LC-ωPBE predicts that MgZrN2 in R-3m ((0001)-plane biaxial strain: +2%) has a calculated energy gap of 6.97 eV.
r²SCAN gives the (100) surface of HfTi2O in Cmmm (4.6 Å film) a D(E) averaged from about 0.2 eV below to about 0.2 eV above EF of 0.928 states/eV per atom.
r²SCAN gives ZnSc8Ti9N18 in P-31m a formation enthalpy of -1.93 eV atom⁻¹.
r²SCAN predicts that Zr2GaSb3 in P-4m2 ([100], [001] shear strain component = +3.6%) (remark: without LO-TO splitting) has a top zone-centre optical mode of 203 cm^-1.
r²SCAN gives yttrium borate in Cmcm a valence-band Fröhlich constant of 5.73 and an average ħω_LO of 76 meV.
LDA gives MgScZr2 in P4mm a formation enthalpy of -0.02 eV atom⁻¹.
r²SCAN gives a random alloy of CoFeB in I4/mcm a V/N of 8.9 A^3/atom.
r2SCAN+U predicts that K4CaPu3O12 in Im-3m has an energy above the convex hull of 0.0 meV atom⁻¹ and a theoretical density of 6.03 g/cc.
r2SCAN+rVV10 with HSE06 band edges predicts that a Se monovacancy (V_Se) in BaSb2Se4 in P2_1/c (Wyckoff position 4e (0.23, 0.16, 0.57), at the chemical potential limit most favorable to the defect) (remark: further charges may be stable) has an E_f(q = +2, EF = E_VBM) of -0.31 eV, an E_f(q = +1, EF = E_VBM) of 0.28 eV and an E_f(q = 0, EF = E_VBM) of 0.93 eV.
r2SCAN with HSE06 band edges gives substitutional Cl on the O site (Cl_O) in strontium stannate in Cmcm (8f (0, 0.37, 0.55), growth conditions giving the lowest defect formation energy) (remark: further charges may be stable) an E_form (EF at midgap) of 1.48 eV.
r2SCAN+rVV10 gives hexagonal C(0001) on cubic Ge(100) a closest atomic contact across the interface of 3.37 Å and an interface dipole (ID) of -0.194 eV.
MACE-MPA-0 (machine-learned potential) gives TiNiGe in Pnma (+2% [010] uniaxial strain) a strain-induced change in total energy of 2.340 meV atom⁻¹ and a stress along the uniaxial loading direction (positive for tension) of 2.672 GPa.